Simulation summary

We ran r2SCAN+U on Mg3NiO4 in Cmmm and found that its magnetic moment is 0.00 μB/formula unit.